DFT results

r2SCAN+rVV10 gives In2TiTa2Se6 (C2/m) a wavelength (dip in reflectance) of 430 nm and a reflectance (dip in reflectance) of 31 %. DFT-r2SCAN gives La6RuRhIn2 (R-3) a wavelength (dip in reflectance) of 430 nm and a reflectance (dip in reflectance) of 45 %. DFT-r2SCAN gives ThNiAs (I4_1md) a wavelength (dip in reflectance) of 740 nm and a reflectance (dip in reflectance) of 44 %. r2SCAN+rVV10 gives NiAsTe4 (P2/m) a wavelength (dip in reflectance) of 600 nm and a reflectance (dip in reflectance) of 49 %. DFT-r2SCAN gives Rh9Ir2Pd (P4/mmm) a wavelength (dip in reflectance) of 390 nm and a reflectance (dip in reflectance) of 74 %.